Calculated properties

r2SCAN predicts that MgAg2Sn (P4/mmm, tetragonal) has a compression modulus of 72 GPa.